formula & space group & system & theory & remark & result \\
\hline
CsCrGe2Br8 & P-3 & - & HSE06 & - & maximum absolute site-projected moment within Cr spheres 2.91 μ_B \\
CuCoZrS4 & Imma & - & r²SCAN + spin-orbit coupling & The undoped crystal's own electrons and holes change the coefficient by 10 μV/K or more up to 10¹⁸ per cm³ at 300 K, up to 10²⁰ at 600 K and up to 10²⁰ at 900 K, and the second set's often at heavier doping and lower temperature too. Those values, of which some even have their sign reversed, hang on the gap, and on giving electrons and holes the same relaxation time. r2SCAN usually makes a gap too narrow & Seebeck tensor component Scc at room temperature without doping -158 μV/K; Seebeck tensor component Scc at 600 K without doping -93 μV/K; Seebeck tensor component Scc at 900 K without doping -63 μV/K \\
orthorhombic Y4IrTe3 & Cmmm & ordered Cmmm structure & r2SCAN & - & electronic density of states near the Fermi level (within about 0.4 eV) 0.617 states/eV per atom \\
orthorhombic Y3InS6 & Pnnm & - & r2SCAN & - & phonon free energy Fph(50 K) 36 meV atom⁻¹; phonon free energy Fph(100 K) 33 meV atom⁻¹; phonon free energy Fph(200 K) 17 meV atom⁻¹; phonon free energy Fph(298 K) -9 meV atom⁻¹; phonon free energy Fph(600 K) -132 meV atom⁻¹; phonon free energy Fph(1000 K) -353 meV atom⁻¹ \\
Rb2VCl4F2 & C2/m & - & r²SCAN+U+rVV10 & - & electron effective mass along [010] 18 m₀; me* along a 24 m₀ \\
YbAu2 & I4/mmm & (110) surface, 10.3 Å film & r2SCAN & - & film thickness t from the outermost nuclear positions 7.974 Å \\
Fm-3m BaF2(110) on P2/c ScTaO4(110), fit 2 & - & - & r²SCAN+rVV10 with HSE06 band edges & - & valence band offset (BaF2 relative to ScTaO4) -2.78 eV; conduction band offset (BaF2 relative to ScTaO4) 0.265 eV \\
trigonal YOF & - & electron transport & r²SCAN + spin-orbit coupling & - & S (600 K, doping 1e+18 cm⁻³) -724 μV/K; S (600 K, doping 1e+19 cm⁻³) -525 μV/K; S (600 K, doping 1e+20 cm⁻³) -327 μV/K; S (600 K, doping 1e+21 cm⁻³) -132 μV/K \\